Simulation summary

crystal, symmetry, functional, plasma frequency [eV], r.m.s. Fermi speed [×10⁵ m/s], interconnect figure of merit ρλ [×10⁻¹⁶ Ω m²], smallest principal plasma frequency [eV], Drude plasma energy (maximum over directions) [eV], best-axis ρλ [×10⁻¹⁶ Ω m²]
Ta2Nb2Ru, I4/mmm, DFT (r2SCAN), 5.61, 6.10, 10.2, 3.87, 6.30, 7.89
Ca2Pt2Sn, C2/c, DFT (r2SCAN), 3.48, 4.56, 20.0, 2.62, 4.73, 11.8
CaYSi4, I-4m2, DFT (r2SCAN), 4.58, 7.01, 18.3, 2.98, 5.20, 15.5
Zr2TiSn, P4/mmm, DFT (r2SCAN), 3.13, 2.99, 16.0, 2.30, 3.47, 13.4
Sc5PdAg4, P4/mmm, DFT (r2SCAN), 4.84, 5.16, 11.3, 4.20, 5.13, 10.1
Zr4CuP, P4/mcc, DFT (r2SCAN), 3.00, 2.94, 18.0, 2.56, 3.73, 13.1
FeCr3(PO4)6, P1, r2SCAN+U, 0.32, 0.56, 293, 0.23, 0.38, 212
Ba2Zn3In4Ge, P-4m2, DFT (r2SCAN), 3.83, 6.42, 23.5, 2.24, 4.41, 18.1
CaPtIn, Pnma, DFT (r2SCAN), 4.34, 6.21, 17.2, 3.89, 5.04, 12.0
Ca3Ag3In8, Immm, DFT (r2SCAN), 4.03, 7.97, 25.1, 3.48, 4.29, 21.5
NiPd14Zn, Amm2, DFT (r2SCAN), 4.46, 3.28, 10.3, 3.57, 5.09, 8.06
Y5HfN6, C2/m, DFT (r2SCAN), 3.85, 7.92, 26.6, 3.63, 4.18, 23.0
HfCoSi3, Cmmm, DFT (r2SCAN), 3.74, 5.44, 20.4, 2.21, 4.46, 14.2
DyTi2Ga4, I4/mmm, DFT (r2SCAN), 2.70, 3.10, 22.8, 2.51, 3.04, 19.3
rammelsbergite (nickel diarsenide), Pnnm, DFT (r2SCAN), 4.08, 5.03, 16.6, 3.69, 4.70, 14.2
Sc6TaO12, R-3, DFT (r2SCAN), 0.92, 0.94, 59.7, 0.88, 0.94, 56.4
LaAgSn, P63mc, DFT (r2SCAN), 1.00, 3.47, 213, 0.64, 1.14, 176
Zr5CSb3, P63/mcm, DFT (r2SCAN), 2.11, 2.22, 27.2, 1.77, 2.67, 18.3
Sr2PtSi3, Fmmm, DFT (r2SCAN), 3.08, 4.91, 26.6, 1.75, 3.75, 18.5
Ca2Ni4InSi3, P-4m2, DFT (r2SCAN), 4.57, 4.66, 11.5, 3.95, 4.86, 9.75
Pd5AuAl, P4/mmm, DFT (r2SCAN), 5.47, 6.44, 12.1, 4.80, 5.77, 11.0
MgSn, Pmmn, DFT (r2SCAN), 5.31, 9.16, 17.9, 2.48, 7.21, 10.5
Ca8Pd2Cu, Cm, DFT (r2SCAN), 2.57, 3.52, 28.1, 2.51, 2.60, 27.3
Ba4Sn2F, I4/mmm, DFT (r2SCAN), 2.04, 3.41, 41.7, 1.59, 2.24, 35.6
La3Ga3Si, Imm2, DFT (r2SCAN), 2.58, 3.23, 25.4, 1.74, 3.50, 14.0
MgZr2Ni2, P4/mbm, DFT (r2SCAN), 3.19, 3.20, 17.2, 2.79, 3.88, 12.8
ScHf5P6, C2/m, DFT (r2SCAN), 5.65, 7.74, 12.5, 5.12, 5.92, 11.4
CrMnFe, I4mm, DFT (r2SCAN), 3.96, 4.25, 14.4, 2.48, 4.53, 11.2
Ca3Cu11, Immm, DFT (r2SCAN), 5.20, 6.90, 13.1, 4.17, 5.66, 11.4
Sr7Pt3, Pnma, DFT (r2SCAN), 1.57, 2.62, 56.6, 1.43, 1.78, 45.6
Zr2NiZn, P4/mmm, DFT (r2SCAN), 3.06, 3.10, 17.5, 2.17, 3.42, 14.1
Ca4BiAsN, I4mm, r2SCAN+rVV10, 2.45, 3.76, 32.3, 2.00, 2.65, 27.7